Task: estimate the r2SCAN result for K3Ba3IrO8 in No. 166.
Answer: formation energy -1.86 eV/atom

Q: What does r2SCAN+rVV10 with HSE06 band edges give for a film of Ccce AuSn4(010) on Pm-3m Mg3NF3(100) (remark: this method failed a lab check: a barrier's change between two metals on one substrate)?
A: The electron barrier is 2.69 eV and the hole barrier is 2.79 eV.

Task: estimate the r2SCAN+DMFT at 600 K with U = 1 eV, J = 0.2 eV and a fixed double counting result for orthorhombic TiNiSi in No. 62 (u: 1.0, j: 0.2, double counting: fixed, bands: r2scan, kelvin: 600).
Answer: magnetic ions' share of the states at the poorer edge of the gap by DMFT, taken as 0 if there is no gap or a wide band sets it 0.00 %

Q: What does r2SCAN give for Li3Al2RhO6 in No. 12?
A: The energy above hull is 0.0 meV/atom, the cohesive energy is 5.32 eV/atom and the density is 4.47 g/cm³.

Q: What does r2SCAN give for HfTaGa in No. 46?
A: The formation energy is -0.40 eV/atom.

Task: estimate the r2SCAN+rVV10 result for Fr2LiLaBr6 in No. 225.
Answer: energy above hull 0.0 meV/atom, density 5.01 g/cm³ and formation energy with spin-orbit coupling -2.090 eV/atom

Task: estimate the LDA result for gamma-ZrH in P42/mmc (+1.6% biaxial strain in the (001) plane, other dimensions held) (remark: without LO-TO splitting).
Answer: highest zone-center phonon frequency 1318 cm-1

Task: estimate the PBEsol result for Ag at the Cu position (Ag_{Cu}) in CuInSi2O6 in No. 146 (1 out of 4).
Answer: calculated widest gap near the Fermi level 1.125 eV and calculated gap between filled and empty levels 0.132 eV

Q: What does r2SCAN give for LaRh2GaSn in No. 129?
A: The states at the Fermi level per eV per atom of its element (Sn 5p) is 0.44.

Task: estimate the HSE06 result for Cl at the O position (Cl_{O}) in InSiO3 in No. 162.
Answer: transition level above valence band (+1/0) 3.62 eV, transition level below conduction band (+1/0) 0.73 eV, transition level above valence band (0/-1) 3.96 eV and transition level below conduction band (0/-1) 0.39 eV

Task: estimate the HSE06 result for a complex of a F interstitial and vanadium at the Si position in 4H-SiC in No. 186.
Answer: binding energy (positive if they attract) (Fermi level at the valence band's top) 0.88 eV, binding energy (positive if they attract) (Fermi level at mid-gap) 0.71 eV, binding energy (positive if they attract) (Fermi level at the conduction band's bottom) 0.31 eV and binding energy (positive if they attract) (between neutral defects) 2.07 eV

Q: What does r2SCAN give for TiIrPdGa in No. 119?
A: The permittivity at 633 nm (ε1) is 13 and the permittivity at 633 nm (ε2) is 22.

Q: What does HSE06 give for HfRh3B in No. 221?
A: The lowest optical phonon at the zone centre (negative if imaginary) is 103.7 cm⁻¹.

Task: estimate the LDA result for LiH3O2 in C2/m (-1.5% biaxial strain in the (001) plane) (remark: doubtful).
Answer: hole mass (harmonic mean over directions) 2.671 m_e

Task: estimate the PET-MAD-S 1.6+D3(BJ) (machine-learned potential) result for BaLaTe2F in No. 129 (remark: without LO-TO splitting).
Answer: highest zone-center phonon frequency 269 cm-1

Task: estimate the PET-OMat-S (machine-learned potential) result for Ti2TaNi in No. 123 (same cell size and shape as Ti2MoNi) (remark: without LO-TO splitting).
Answer: highest zone-center phonon frequency 285 cm-1

Q: What does HSE06 give for C12H15ClO3S in C2?
A: The calculated band gap is 4.60 eV.

Q: What does r2SCAN with the coupling to phonons give for MgSc2S3 in P-3m1?
A: The Sommerfeld coefficient γ in r2SCAN, with any correction for spin-orbit coupling is 9.71 mJ/(mol K²).

Q: What does optB88-vdW give for Mo4Ru6CoNi in No. 8?
A: The calculated band gap is 0.00 eV.

Q: What does r2SCAN give for MgAlH5 in No. 20?
A: The mean Bader charge (Mg) is 1.68 e, the mean Bader charge (Al) is 2.37 e and the mean Bader charge (H) is -0.81 e.

Task: estimate the r2SCAN+rVV10 result for I41/amd Sn(100) on P63/mmc Ti3Al(10-10).
Answer: work of separation 2.95 J/m², shortest distance across 2.66 Å and contact potential 0.497 eV

Task: estimate the r2SCAN result for Ba2LaAg2TaO8 in P4/mmm.
Answer: field gradient Vzz (La) -1.94 ×10²¹ V/m², field gradient's asymmetry (La) 0.00, quadrupole coupling size (La) 9.65 MHz, highest NQR line (La) 2.07 MHz, field gradient Vzz (Ta) -53.3 ×10²¹ V/m² and field gradient's asymmetry (Ta) 0.00

Q: What does r2SCAN's bands fitted to HSE06's (with spin-orbit coupling) give for In2Al2SnTe4 in C2 (temperature: 600, bands: hse06, carriers: electrons, doping: 19)?
A: The band gap of the bands used, in HSE06 with spin-orbit coupling is 1.60 eV.

Q: What does r2SCAN give for beta-VO(PO4) in No. 62?
A: The rms displacement at 298 K (V, a) is 0.085 Å, the rms displacement at 298 K (V, b) is 0.069 Å, the rms displacement at 298 K (V, c) is 0.086 Å, the rms displacement at 298 K (P, a) is 0.088 Å, the rms displacement at 298 K (P, b) is 0.063 Å and the rms displacement at 298 K (P, c) is 0.076 Å.